* indium tin oxide (In4Sn3O12) (space group P1, no. 1), Sb(Sn), Wyckoff position 1a at (0.4, 0.69, 0.86), chemical potentials most favourable to the defect: r²SCAN with HSE06 band edges (remark: further charges may be stable; Its formation energy is below zero at every Fermi level, so either the crystal takes up this defect in bulk, or a competing phase that would limit it isn't listed) formation energy with Fermi level in mid gap -2.09 eV
* AsCa2Pd4Sb3 (space group P-4m2, no. 115): r2SCAN interband ε2 (3 eV) 7.8, interband ε2 (5 eV) 7.1
* Nb-V-Mo compound Nb4V3Mo4 (space group C2/m, no. 12): r2SCAN colour CIELAB (L*) 83, colour CIELAB (a*) -1, colour CIELAB (b*) 2, colour CIELAB (C*) 2
* Sr3NiAu (space group C2/m): r2SCAN mean Bader basin volume (Sr) 30.9 Å³, mean Bader basin volume (Ni) 32.2 Å³, mean Bader basin volume (Au) 49.0 Å³
* rubidium lithium tin oxide (RbLiSnO2) (space group C2/m, no. 12): r²SCAN+rVV10 mean Bader charge (Rb) 0.82 e, mean Bader charge (Li) 0.87 e, mean Bader charge (Sn) 1.19 e, mean Bader charge (O) -1.44 e
* rubidium chromate (space group Pnma, no. 62): r²SCAN+U net magnetic moment 0.0 μB per atom
* manganese dioxide (space group Pbcn, no. 60): r²SCAN+U density 5.29 g/cm³ [expt.: MnO2 (phase not stated): density 5.02 g/cm³]
* lithium barium actinium oxide (LiBaAcO3) (space group Cmcm, no. 63): r2SCAN formation energy -2.8 eV per atom
* calcium zinc phosphide (Ca3Zn2P4) (space group C2/m, no. 12), temperature: 600 K: r2SCAN median free path (heat carriers) 11 nm, median speed (heat carriers) 3.0 km/s, median lifetime (heat carriers) 3.4 ps
* Hf2TiNi2Pd2As4 (space group Pm): r2SCAN resistivity times mean free path along worst axis 132 ×10⁻¹⁶ Ω m²
* C5H4F2OS2 (space group C2/c, no. 15): rVV10 (remark: doubtful) hole mass (harmonic mean over directions) 3.269 m_e
* In substituting for Si at the TiSi(111)/Si(001) interface, 1.12 x 10^14 cm^-2: r2SCAN (remark: a nearly equal site gives another shift; the reference site may not be converged; an idealized interface; this method failed its lab check) segregation energy (from the interior of Si) -1.16 eV, segregation energy (from the interior of TiSi) -1.92 eV, partition energy (inside TiSi less inside Si) 0.76 eV
* Ba-Pd compound BaPd (space group Cmcm, no. 63): r2SCAN density 6.60 g/cm³, energy above competing phases 9 meV/atom, cohesive energy 3.65 eV/atom, states at Fermi level 0.14 per eV per atom
* Rh-Pt-In compound Rh4PtIn5 (space group P4/mmm, no. 123): r2SCAN colour CIELAB (L*) 73, colour CIELAB (a*) 2, colour CIELAB (b*) 5, colour CIELAB (C*) 5
* a-O60Ga40, N(i), site-averaged, EF − E_VBM = 0, N2 molecules as the reservoir: r2SCAN (remark: the same calculation in HSE06 failed its lab check; a learned potential made the glass) formation energy (charge +1) 2.24 eV, formation energy (charge 0) 3.60 eV, formation energy (charge -1) 5.55 eV, formation energy (charge -2) 7.67 eV, formation energy (charge -3) 9.48 eV
* tin(II) carbonate (space group Pnma, no. 62): r²SCAN+rVV10 gap slope with pressure -117 meV/GPa, calculated gap slope with log volume 2.47 eV, calculated least direct gap slope with log volume 2.87 eV, hydrostatic bulk modulus 21.0 GPa
* CoK2O8Si3 (space group P1, no. 1): r²SCAN+U energy above hull 0.0 meV/atom, density 2.86 g/cm³
* calcium lanthanum ruthenium silicide (CaLaRu2Si2) (space group P4mm, no. 99): r2SCAN field gradient Vzz (Ca) -0.93 ×10²¹ V/m², field gradient's asymmetry (Ca) 0.00, quadrupole coupling size (Ca) 0.919 MHz, highest NQR line (Ca) 0.197 MHz, field gradient Vzz (La) -5.55 ×10²¹ V/m², field gradient's asymmetry (La) 0.00
* indium aluminum selenide (InAlSe3) (space group Cmc2_1, no. 36), temperature: 300 K: r²SCAN+rVV10 lattice thermal conductivity (a) 4.1 W/(m K), lattice thermal conductivity (b) 0.87 W/(m K), lattice thermal conductivity (c) 3.8 W/(m K)
* platinum tin phosphide (Pt5SnP) (space group P4/mmm, no. 123): r2SCAN volume 16 Å³ per atom
* zirconium vanadium germanide (ZrVGe) (space group I4/mmm, no. 139): r2SCAN calculated band gap 0.0 eV
* Zr-Ga compound Zr3Ga2 (space group P4/mbm, no. 127): r2SCAN (remark: metallic, and in good metals electrons carry most of the heat) bulk over shear modulus 1.63, longitudinal sound speed 5.55 km/s, transverse sound speed 3.22 km/s, mean sound speed 3.58 km/s, Debye temperature 392 K, minimum lattice thermal conductivity 0.91 W/(m K)
* anatase hafnia (space group I4_1/amd, no. 141): r2SCAN formation energy -3.8 eV per atom [expt.: HfO2 (phase not stated): formation enthalpy -271 kcal/mol (298 K)]
* 2H-copper indium oxide, (10-12) face, O termination above CuO, from the bulk band edges: r2SCAN surface electron affinity 4.3 eV
* AgLaSTe (space group R-3m, no. 166): r²SCAN+SOC valence spin splitting 0.00 meV, valence spin splitting coefficient α 0.00 eV Å, conduction spin splitting 0.00 meV, conduction spin splitting coefficient α 0.00 eV Å
* potassium thallium rhodium fluoride (KTl2Rh3F12) (space group R-3m, no. 166): r²SCAN+SOC valence spin splitting 0.00 meV, valence spin splitting coefficient α 0.00 eV Å, conduction spin splitting 0.00 meV, conduction spin splitting coefficient α 0.00 eV Å
* a-O66.67Ge33.33, Hf(Ge), averaged over sites: r2SCAN (remark: the same calculation in HSE06 failed its lab check; a learned potential made the glass; only 2 of 6 sites gave a value) transition level above valence band (0/-1) 4.24 eV
* potassium nickel palladium fluoride (K2NiPd3F12) (space group P1, no. 1): r²SCAN+U formation energy -2.0 eV per atom
* zirconium molybdenum nitride (ZrMo3N4) (space group Pm-3m, no. 221): r2SCAN net magnetic moment 0.1 μB per atom
* SrAg2SiSeS3 (space group P1): r2SCAN mean electron effective mass 0.28 electron masses
* Lu6Y6Ni2CuGa3Ge6 (space group P21/m): PBEsol formation energy -0.7 eV per atom
* copper beryllium tin sulfide (Cu2BeSnS4) (space group I-42m, no. 121), Fe(Sn), at the chemical potential limit most favorable to the defect: r²SCAN with HSE06 band edges (remark: further charges may be stable) formation energy with Fermi level at valence band top (charge -1) 1.18 eV, formation energy with Fermi level at valence band top (charge -2) 2.82 eV